{"formula": "orthorhombic BaAgCuS₂", "sg": "Cmme, No. 67", "xc": "r²SCAN", "electron Frohlich coupling": 1.97, "electron polaron binding [meV]": 47, "electron polaron mass [m_e]": 0.91, "hole Frohlich coupling": 2.03, "hole polaron binding [meV]": 48, "hole polaron mass [m_e]": 1.1}
{"formula": "cubic Ni₂₀Zn₃B₆", "sg": "Fm3̄m, No. 225", "xc": "r²SCAN", "field gradient Vzz (B) [×10²¹ V/m²]": 0.21, "field gradient's asymmetry (B)": 0.00, "quadrupole coupling size (B) [MHz]": 0.209, "highest NQR line (B) [MHz]": 0.105}
{"formula": "tetragonal AgIn₄AlSe₈", "sg": "P4̄2m, No. 111", "xc": "HSE06", "remark": "doubtful", "hole mass (harmonic mean over directions) [m_e]": 1.001}
{"formula": "Hf3Rh2IrGa3", "sg": "P-62m", "xc": "r²SCAN", "states at the Fermi level [per eV per atom]": 0.40}
{"formula": "monoclinic ordered Hf₀.₅Ti₀.₅S₂", "sg": "C2/m, No. 12", "case": "free holes", "xc": "r²SCAN + spin-orbit coupling", "remark": "The undoped crystal's own electrons and holes change the coefficient by 10 μV/K or more up to 10¹⁸ per cm³ at 600 K and up to 10¹⁹ at 900 K, and the second set's often at heavier doping and lower temperature too. Those values hang on the gap, and on giving electrons and holes the same relaxation time. r2SCAN usually makes a gap too narrow. HSE06 gives these bands a gap of 1.09 eV", "highest power factor over relaxation time (300 K) [×10¹⁰ W/(m K² s)]": 15, "highest power factor over relaxation time (600 K) [×10¹⁰ W/(m K² s)]": 40, "highest power factor over relaxation time (900 K) [×10¹⁰ W/(m K² s)]": 69}
{"formula": "orthorhombic BaSbO₂I", "sg": "Cmcm, No. 63", "xc": "r²SCAN+rVV10", "electron mass (along c) [m_e]": 0.58, "electron mass (along b) [m_e]": 0.73, "electron mass (along a) [m_e]": 0.92}
{"formula": "monoclinic CoSbP", "sg": "P2₁/c, No. 14", "xc": "HSE06 + spin-orbit coupling", "undoped Seebeck coefficient (third, 300 K) [μV/K]": -144, "undoped Seebeck coefficient (third, 600 K) [μV/K]": -176, "undoped Seebeck coefficient (third, 900 K) [μV/K]": 228}
{"formula": "rhombohedral Ca₄Pt₃Ag", "sg": "R3̄m, No. 166", "xc": "r²SCAN", "elastic constant (C11) [GPa]": 109, "elastic constant (C12) [GPa]": 50.6, "elastic constant (C13) [GPa]": 45.2, "elastic constant (C33) [GPa]": 114, "elastic constant (C44) [GPa]": 28.0, "elastic constant (C14) [GPa]": -2.1}
{"formula": "orthorhombic SrRh₂O₄", "sg": "Pmmn, No. 59", "xc": "HSE06", "calculated band gap [eV]": 3.18}
{"formula": "monoclinic tungsten(VI) oxide", "sg": "P2₁/c, No. 14", "xc": "PBEsol", "formation energy [eV per atom]": -2.21, "experiment": "formation enthalpy = -842.7 kJ/mol (monoclinic, 298 K)"}
{"formula": "Ag2ZnSiTe4", "sg": "I-4", "case": "F on Te's site, in the growth that favours it most", "xc": "r²SCAN+rVV10 with HSE06 band edges", "formation energy with Fermi level in mid gap [eV]": 2.06}
{"formula": "In2HfF11", "sg": "Ibam", "xc": "r²SCAN", "nearest neighbours (F–F) [Å]": 2.03, "nearest neighbours (Hf–F) [Å]": 2.09, "nearest neighbours (In–F) [Å]": 2.09}